Simulation summary

a-Co–W–B (66 at.% Co, 12 at.% W and 22 at.% B)
functional: DFT-r2SCAN
remark: a learned potential made the glass
density: 10.3 g/cm³

Mg2BaO3 (space group Cmc2_1, no. 36)
functional: DFT-HSE06
calculated band gap: 5.1 eV

Ga3Fe2La3 (space group C2/m, no. 12)
functional: r2SCAN+SOC
magnetic anisotropy constant: 0.40 MJ/m³
magnetic anisotropy energy: 0.23 meV per magnetic atom
magnetic anisotropy field: 4.5 T
magnetic hardness parameter: 3.18
bound on the energy product: 10 kJ/m³
spin magnetisation: 0.22 T

ScBaRbSi3O9 (space group P2_1/c, no. 14), Sr_Rb center, under the most favorable growth conditions for the defect
functional: r2SCAN with HSE06 band edges
remark: further charges may be stable
formation energy with Fermi level in mid gap: -0.19 eV

SnYbI4 (space group P2/m, no. 10)
functional: r2SCAN+rVV10
electrons per atom (filled shells, I 5p): 5.2
band centre from the valence band top (filled shells, I 5p): -4.26 eV

RhTh2B10 (space group Pbam, no. 55)
functional: DFT-r2SCAN
field gradient Vzz (Th): 7.42 ×10²¹ V/m²
field gradient's asymmetry (Th): 0.22
quadrupole coupling size (Th): 558 MHz
highest NQR line (Th): 166 MHz
field gradient Vzz (Rh): 1.58 ×10²¹ V/m²
field gradient's asymmetry (Rh): 0.98

HfTh2B6C3 (space group P6/mmm, no. 191)
functional: DFT-r2SCAN
formation energy: -0.7 eV per atom

Ni9Y2Mg (space group R3m, no. 160), -0.75% equibiaxial strain in (10-10)
functional: DFT-PBEsol
magnetic moment: 0.1 μB per atom

ZrBeDy3S7 (space group P6_3, no. 173)
functional: r2SCAN+rVV10
shear modulus: 40 GPa
Young's modulus: 90 GPa

Ca2RhP (space group R3m)
functional: r2SCAN+rVV10
electrons per atom (filled shells, Rh 4d): 8.7
band centre from the Fermi level (filled shells, Rh 4d): -2.70 eV
electrons per atom (filled shells, P 3p): 4.2
band centre from the Fermi level (filled shells, P 3p): -3.77 eV

Sr3GeO5 (space group P4/ncc, no. 130)
functional: DFT-r2SCAN
volume: 15 Å³ per atom

RuMg3Y10 (space group P6_3/mmc, no. 194)
functional: DFT-r2SCAN
magnetic moment: 0.0 μB per atom